{"compound": "Pb2FeLiO6", "system": "(010)-oriented slab, film thickness ~8 Å, plane indexed on the ordered lattice", "method": "BEEF-vdW", "remark": "not the ground state", "net magnetic moment μ [μB per atom]": 0.34}